{"formula": "GaP", "case": "diffusion of interstitial molybdenum, neutral charge state", "xc": "HSE06", "remark": "If the spin changes on the way, to 4 unpaired electrons, the barrier in r2SCAN could be as low as 1.72 eV; If the spin changes on the way, to 4 unpaired electrons, the barrier in HSE06 could be as low as 1.74 eV; If the spin changes on the way, to 2 unpaired electrons, the barrier in r2SCAN in the smaller cell could be as low as 2.10 eV", "migration barrier in all three dimensions [eV]": 2.45}
{"formula": "InP", "case": "migration of the Sn_In–V_In pair, 2- charge state", "xc": "RPA+ on r2SCAN's orbitals", "remark": "this method missed its lab check", "migration energy for three-dimensional diffusion [eV]": 2.00}
{"formula": "rhombohedral Sb2Se3", "sg": "R-3m", "case": "Se migration by the vacancy mechanism, charge: -2, path: the easiest", "xc": "HSE06 on a learned potential's paths", "migration energy [eV]": 0.26}
{"formula": "monoclinic ZrO2", "case": "migration of the S_O–V_O pair, 2+ charge state", "xc": "r2SCAN", "ΔE_m for migration in the (1 0 0) plane [eV]": 2.34, "activation barrier for 3D migration (upper bound) [eV]": 2.42}
{"formula": "bixbyite Sc2O3", "case": "diffusion of interstitial cobalt, 1+ charge state, unpaired electrons: 2", "xc": "HSE06", "migration barrier in all three dimensions [eV]": 1.51}
{"formula": "zincblende BAs", "case": "diffusion of interstitial copper, 1+ charge state", "xc": "RPA+ on HSE06's orbitals", "remark": "this method missed its lab check", "migration energy for three-dimensional diffusion [eV]": 1.12}
{"formula": "hexagonal La2O3", "case": "diffusion of interstitial boron, 3+ charge state", "xc": "RPA+ on r2SCAN's orbitals", "remark": "The lowest form's or the saddle's largest moves, in the smaller cell and then in HSE06, add up to over 0.8 Å, so HSE06's value is less sure; this method missed its lab check", "ΔE_m for migration in the (0 0 1) plane [eV]": 1.24}
{"formula": "AgCuS", "sg": "Pnma", "case": "Ag migration by the vacancy mechanism, charge: 1, path: the easiest", "xc": "HSE06 on a learned potential's paths", "migration energy [eV]": 0.11}
{"formula": "ordered ferroelectric Hf0.5Zr0.5O2", "case": "diffusion of interstitial tantalum, 5+ charge state", "xc": "r2SCAN", "remark": "The r2SCAN search in the smaller supercell gave a path whose top lies 0.3 eV above this path's highest saddle in that same cell; r2SCAN's barrier changed by -0.65 eV from the smaller supercell to the larger, so it may not be converged in the cell's size", "migration barrier height along [1 0 -1] [eV]": 2.46, "upper bound to the energy barrier for 2D migration in the (0 1 0) plane [eV]": 2.60, "activation barrier for 3D migration (upper bound) [eV]": 3.11}
{"formula": "rhombohedral LiTaO3", "case": "diffusion of interstitial nickel, 2+ charge state, unpaired electrons: 2", "xc": "RPA+ on r2SCAN's orbitals", "remark": "this method missed its lab check", "ΔE_m for migration in the (0 0 1) plane [eV]": 2.07}
{"formula": "BaRu2O6", "sg": "P-31m", "case": "Ba migration by the interstitial mechanism, charge: 2, path: the easiest", "xc": "HSE06 on a learned potential's paths", "migration energy [eV]": 0.75}
{"formula": "θ-Al2O3", "case": "diffusion of interstitial lithium, 1+ charge state", "xc": "RPA+ on r2SCAN's orbitals", "remark": "this method missed its lab check", "E_mig for diffusion along [0 1 0] [eV]": 0.39}
{"formula": "CdTe", "case": "diffusion of interstitial potassium, 1+ charge state", "xc": "HSE06", "migration barrier in all three dimensions [eV]": 0.95}
{"formula": "rutile SnO2", "case": "migration of the Hf_Sn–V_Sn pair, 4- charge state", "xc": "r2SCAN", "remark": "r2SCAN's barrier changed by -0.36 eV from the smaller supercell to the larger, so it may not be converged in the cell's size", "migration barrier height along [0 0 1] [eV]": 3.38, "highest transition state energy for dopant hopping [eV]": 2.70, "activation barrier for 3D migration (upper bound) [eV]": 3.63}
{"formula": "rutile TiO2", "case": "diffusion of interstitial tungsten, 6+ charge state", "xc": "HSE06", "ΔE_m for migration in the (0 0 1) plane [eV]": 1.38}
{"formula": "AlAs", "case": "S migration by the interstitial mechanism, zinc-blende, charge 0", "xc": "HSE06", "migration energy for three-dimensional diffusion [eV]": 0.92}
{"formula": "zincblende ZnS", "case": "diffusion of interstitial nitrogen, 1+ charge state, unpaired electrons: 2", "xc": "r2SCAN", "remark": "If the spin changes on the way, to 0 unpaired electrons, the barrier in r2SCAN could be as low as 1.32 eV; If the spin changes on the way, to 0 unpaired electrons, the barrier in HSE06 could be as low as 1.35 eV; In r2SCAN, in the smaller cell, this record's own spin lies at only 1.59 eV at the highest saddle of the path with 0 unpaired electrons; this method missed its lab check", "migration energy for three-dimensional diffusion [eV]": 1.92}
{"formula": "β-Si3N4", "case": "diffusion of interstitial boron, 1+ charge state", "xc": "r2SCAN", "migration barrier height along [0 0 1] [eV]": 0.93, "activation barrier for 3D migration (upper bound) [eV]": 2.05}
{"formula": "HfTi3O8", "sg": "P-1", "case": "O migration by the vacancy mechanism, charge: -2, path: the easiest", "xc": "HSE06 on a learned potential's paths", "migration energy [eV]": 0.68}
{"formula": "MgO", "case": "diffusion of interstitial copper, 1+ charge state", "xc": "HSE06", "remark": "this method missed its lab check", "migration energy for three-dimensional diffusion [eV]": 0.28}
{"formula": "SiC", "case": "Br migration by the interstitial mechanism, 3C, charge -1", "xc": "HSE06", "remark": "The final single points moved r2SCAN's barrier by -0.14 eV, so it depends on the k-points, or on which electronic state a run finds; this method missed its lab check", "migration energy for three-dimensional diffusion [eV]": 1.19}